DFT results

HSE06+SOC run on high-temperature monoclinic BiPO4, electron carriers finished: maximum S²σ/τ at 300 K = 24 ×10¹⁰ W/(m K² s), maximum S²σ/τ at 600 K = 42 ×10¹⁰ W/(m K² s), maximum S²σ/τ at 900 K = 51 ×10¹⁰ W/(m K² s)
r²SCAN run on HfFe4Zn8 (I4/mmm) finished: avg. Bader charge (Hf) = 1.56 e, avg. Bader charge (Fe) = -0.07 e, avg. Bader charge (Zn) = -0.16 e
r²SCAN run on D022 VPt3 (I4/mmm), (101) surface, ending in half a plane of Pt over V finished: vacuum work function = 4.52 eV
r²SCAN+rVV10 run on C17H14O7 (P-1) finished: enthalpy of formation = -0.33 eV atom⁻¹
r²SCAN+rVV10 run on AgHgGaBr4 (I-4) finished: conduction-band effective mass parallel to the ab plane = 3.2 m0, electron effective mass along [001] = 0.87 m0
r²SCAN+U+rVV10 run on Na6CoBr6Cl2 (R-3m) finished: E(VB) − E(VB−1) in the spin channel of the valence-band maximum = 0.08 eV
GGA-PBEsol run on CdZn2BiSb (P-3m1), -1% biaxial strain in the (0001) plane finished: cell volume per atom = 23.9 Å^3/atom
r²SCAN run on SrNiCuSi (P-6m2) finished: density of states within about 0.2 eV of the Fermi energy = 0.445 states/eV per atom